Calculated properties

Q: What does r2SCAN, harmonic, at constant volume give for Tl3NbSe4 in I-43m (element: Tl)?
A: The harmonic vibrational heat capacity at 298 K calculated with r2SCAN is 192.8 J/(mol K).

Task: estimate the r2SCAN+rVV10, harmonic, at constant volume result for Cs2ZrI6 in Fm-3m (element: Cs).
Answer: harmonic vibrational heat capacity at 298 K calculated with r2SCAN 221.4 J/(mol K)

Task: estimate the r2SCAN, harmonic, at constant volume result for NaTlS2 in P63/mmc (element: Na).
Answer: harmonic vibrational heat capacity at 298 K calculated with r2SCAN 94.8 J/(mol K)

Q: What does r2SCAN, harmonic, at constant volume give for ScCuSn in No. 186 (element: Sn)?
A: The harmonic vibrational heat capacity at 298 K calculated with r2SCAN is 70.8 J/(mol K).

Q: What does r2SCAN, harmonic, at constant volume give for BeCrO₄ in No. 82 (element: O)?
A: The harmonic vibrational heat capacity at 298 K calculated with r2SCAN is 96.6 J/(mol K).

Task: estimate the r2SCAN, harmonic, at constant volume result for LiGaGe-type LiZnSb.
Answer: harmonic vibrational heat capacity at 298 K calculated with r2SCAN 71.1 J/(mol K)

Q: What does r2SCAN+rVV10, harmonic, at constant volume give for K₂Ag₂ZrTe₄ in No. 21?
A: The harmonic vibrational heat capacity at 298 K calculated with r2SCAN is 218.7 J/(mol K).

Q: What does r2SCAN, harmonic, at constant volume give for ThB₂C₂ in No. 127?
A: The harmonic vibrational heat capacity at 298 K calculated with r2SCAN is 74.0 J/(mol K).

Task: estimate the r2SCAN, harmonic, at constant volume result for Rb₂Pd₃S₄ in No. 69 (element: Rb).
Answer: harmonic vibrational heat capacity at 298 K calculated with r2SCAN 207.9 J/(mol K)

Q: What does r2SCAN, harmonic, at constant volume give for Li₆TlGe in No. 123 (at: M)?
A: The harmonic vibrational heat capacity at 298 K calculated with r2SCAN is 175.2 J/(mol K).

Task: estimate the r2SCAN, harmonic, at constant volume result for WTeO₆ in No. 148 (element: Te).
Answer: harmonic vibrational heat capacity at 298 K calculated with r2SCAN 144.0 J/(mol K)

Q: What does r2SCAN, harmonic, at constant volume give for Pt₂CuAl in No. 139?
A: The harmonic vibrational heat capacity at 298 K calculated with r2SCAN is 93.6 J/(mol K).